{"compound": "C10H10Cl2N2Pd", "space_group": "C2/m", "method": "rVV10", "unit cell volume (50 atoms) [Å³]": 569.8}